Calculated properties

Zn₂AgBa (space group No. 225)
functional: DFT (r2SCAN)
mass density: 6.460 g/cm³
average distance from each atom to its closest neighbor: 3.154 Å
lattice parameter a: 7.285 Å
⟨d⟩ from the Ag site to its 8 NNs: 3.154 Å

Mo₄TaS₁₀ (space group No. 8), neutral missing sulfur atom (site 7 of 10), 30-atom cell, from the pure elements
functional: HSE06+D3(BJ)
remark: doubtful: it includes the strain energy of another functional's geometry
ΔE_f: 3.71 eV

AuRu₂Ca₃ (space group No. 123)
functional: vdW-DF
remark: doubtful
magnetization M: 0.33 Bohr magnetons per atom

Pt₂NbMn (space group No. 123)
functional: PET-OMat-S (machine-learned potential)
arithmetic mean of the Voigt and Reuss shear moduli: 111.5 GPa
Young's modulus E in the Hill approximation: 279.1 GPa
elastic tensor component C11: 282.5 GPa
elastic tensor component C12: 138.4 GPa
elastic tensor component C13: 134.5 GPa
elastic tensor component C33: 310.2 GPa